With r2SCAN meta-GGA, we obtain for Ca<sub>4</sub>AgAl (P4/mmm) a formation energy of -0.2 eV per atom.
With r2SCAN meta-GGA, we obtain for ErCo12B6 (#166) a nearest neighbours (Co–B) of 2.00 Å and a nearest neighbours (Er–B) of 2.99 Å.
With HISS, we obtain for WPd (P4/nmm) a density of states within about 0.2 eV of the Fermi level of 0.632 states/eV per atom and a mean Fermi velocity of 4.168 10⁵ m/s.
Calculations on YZn<sub>2</sub>Ga (P6<sub>3</sub>/mmc) with r2SCAN meta-GGA yield a volume of 18 Å³ per atom.